According to r2SCAN meta-GGA, CaCs₄F₆ [R3̄] has a magnetic moment of 0.00 μB per formula unit.